Simulation summary

| compound | symmetry | case | method | remark | result |
|---|---|---|---|---|---|
| monoclinic Dy2O3 | C2/m | C on O's site, site 2a at 0 0 0 | r²SCAN with HSE06 band edges | - | N_unpaired (q = +4) 0.00; N_unpaired (q = +3) 1; N_unpaired (q = +2) 0.00; N_unpaired (q = 0) 2; N_unpaired (q = -1) 1; N_unpaired (q = -2) 0.00 |
| ordered Ga₀.₅Al₀.₅P | P4̄m2 | missing P atom | r²SCAN with HSE06 band edges | further charges may be stable | N_unpaired (q = +3) 0.00; N_unpaired (q = +1) 0.00; N_unpaired (q = 0) 1; N_unpaired (q = -1) 0.00 |
| ordered Cd₀.₇₅Zn₀.₂₅Te | I4̄2m | missing Cd atom, 2a position with (x, y, z) = (0, 0, 0) | r²SCAN+rVV10 with HSE06 band edges | - | N_unpaired (q = +2) 0.00; N_unpaired (q = 0) 0.00; N_unpaired (q = -1) 1; N_unpaired (q = -2) 0.00 |
| titanium tin oxide Ti₂SnO₆ | P3̄1m | missing Ti atom | r²SCAN with HSE06 band edges | further charges may be stable | N_unpaired (q = +1) 1; N_unpaired (q = 0) 0.00; N_unpaired (q = -2) 0.00; N_unpaired (q = -4) 0.00 |
| ordered ZnGe₀.₅Si₀.₅P₂ | I4̄ | missing P atom | r²SCAN with HSE06 band edges | - | N_unpaired (q = +1) 0.00; N_unpaired (q = 0) 1; N_unpaired (q = -1) 0.00 |
| ordered Hf₀.₅Ti₀.₅O₂ | P2/c | Ti-site Al | r²SCAN with HSE06 band edges | - | N_unpaired (q = +1) 0.00; N_unpaired (q = 0) 1; N_unpaired (q = -1) 0.00 |
| pabstite (SnBaSi₃O₉) | - | missing Ba atom | r²SCAN with HSE06 band edges | further charges may be stable | N_unpaired (q = -1) 1; N_unpaired (q = -2) 0.00 |
| strontium silver phosphide SrAgP | P6₃/mmc | missing P atom | r²SCAN with HSE06 band edges | - | N_unpaired (q = +1) 0.00; N_unpaired (q = 0) 1 |
| defect spinel Ti₃Zn₂O₈ | - | antisite Zn on the Ti sublattice | r²SCAN with HSE06 band edges | - | N_unpaired (q = 0) 2; N_unpaired (q = -1) 1; N_unpaired (q = -2) 0.00 |
| ScSiTe₃ | P3̄1m | missing Si atom | r²SCAN+rVV10 with HSE06 band edges | further charges may be stable | N_unpaired (q = +2) 0.00; N_unpaired (q = +1) 1; N_unpaired (q = 0) 0.00; N_unpaired (q = -2) 0.00 |
| AcCl3 | P63/m | Mg on Ac's site | r²SCAN+rVV10 with HSE06 band edges | - | N_unpaired (q = +3) 0.00; N_unpaired (q = +1) 0.00; N_unpaired (q = 0) 1; N_unpaired (q = -1) 0.00 |
| Cd2SeS | P-4m2 | Fe on Cd's site | r²SCAN+rVV10 with HSE06 band edges | - | N_unpaired (q = +1) 5; N_unpaired (q = 0) 4 |